Calculated properties

Crystal, Symmetry, Case, Method, Remark, Result
RbLuZnSe₃, Cmcm, "gap: own, wavelength: 589, thickness: 500", "r2SCAN with independent particles and r2SCANh's gap, at long wavelengths", -, long-wavelength refractive index (IPA) 2.267; long-wavelength birefringence in the independent-particle approximation 0.122
CHN₅O₃, Cc, uniaxial strain ε = -1.6% along [001], mTASK, doubtful, hole conductivity effective mass (directional harmonic mean) 4.993 m₀